r2SCAN + spin-orbit coupling predicts that holes in ScAlO3 perovskite (space group Pnma) has a thermoelectric power (TEP) at 300 K with doping of 1e+18 per cubic centimetre of 583 μV K⁻¹, a thermoelectric power (TEP) at 300 K with doping of 1e+19 per cubic centimetre of 386 μV K⁻¹, a thermoelectric power (TEP) at 300 K with doping of 1e+20 per cubic centimetre of 198 μV K⁻¹ and a thermoelectric power (TEP) at 300 K with doping of 1e+21 per cubic centimetre of 71 μV K⁻¹. r²SCAN predicts that ordered In0.5Ga0.5F2 (space group #15) has a modulus of rigidity of 22.2 GPa, an elastic modulus (E) of 56.3 GPa, a Poisson's ratio (μ) of 0.27, a D_calc of 5.07 g/cm³, a bulk modulus of 40.3 GPa and an A_U of 3.1.